compound  symmetry  functional  result
F₄FeMn  P2₁/c, #14  r2SCAN+U  stiffness coefficient c11 133 GPa; stiffness coefficient c12 89.6 GPa; stiffness coefficient c13 80.2 GPa; stiffness coefficient c22 116 GPa; stiffness coefficient c23 86.7 GPa; stiffness coefficient c33 150 GPa
Sr2GeSe4  P21  r2SCAN+rVV10 and r2SCAN  stiffness coefficient c44 18.9 GPa; stiffness coefficient c55 23.0 GPa; stiffness coefficient c66 16.2 GPa; stiffness coefficient c15 -9.2 GPa; stiffness coefficient c25 1.7 GPa; stiffness coefficient c35 4.6 GPa
Cu₂In₅Sc₄  P2/m, #10  DFT-r2SCAN  stiffness coefficient c11 129 GPa; stiffness coefficient c12 54.6 GPa; stiffness coefficient c13 50.2 GPa; stiffness coefficient c22 105 GPa; stiffness coefficient c23 51.3 GPa; stiffness coefficient c33 145 GPa
AgIn₃Mg₁₂  P4/mmm, #123  DFT-r2SCAN  stiffness coefficient c11 71.8 GPa; stiffness coefficient c12 32.0 GPa; stiffness coefficient c13 35.2 GPa; stiffness coefficient c33 67.5 GPa; stiffness coefficient c44 27.4 GPa; stiffness coefficient c66 27.4 GPa
Fe₄NbW  P3̄m1, #164  DFT-r2SCAN  stiffness coefficient c11 355 GPa; stiffness coefficient c12 135 GPa; stiffness coefficient c13 121 GPa; stiffness coefficient c33 359 GPa; stiffness coefficient c44 92.9 GPa; stiffness coefficient c14 5.7 GPa
C₄Ta₂TiV  P2/m, #10  DFT-r2SCAN  stiffness coefficient c11 581 GPa; stiffness coefficient c12 132 GPa; stiffness coefficient c13 150 GPa; stiffness coefficient c22 560 GPa; stiffness coefficient c23 145 GPa; stiffness coefficient c33 573 GPa
α-PbO2  Pbcn  DFT-r2SCAN  stiffness coefficient c11 198 GPa; stiffness coefficient c12 110 GPa; stiffness coefficient c13 119 GPa; stiffness coefficient c22 156 GPa; stiffness coefficient c23 71.1 GPa; stiffness coefficient c33 201 GPa
Hf₄MnO₂₄P₆  R3̄, #148  r2SCAN+U  stiffness coefficient c15 -1.1 GPa